| Compound | Space group | Method | Bulk modulus [GPa] |
|---|---|---|---|
| rhombohedral MgGa2S4 (magnesium thiogallate) | R-3m | r2SCAN+rVV10 | 38.7 |
| tetragonal YVSi | P4/nmm | r2SCAN meta-GGA | 101 |
| V5RuGa2 | P-4m2 | r2SCAN meta-GGA | 203 |
| tetragonal Cs3LaI6 | P42/m | r2SCAN+rVV10 | 12.8 |
| tetragonal Ca2NiIr4Ge3 | P-4m2 | r2SCAN meta-GGA | 155 |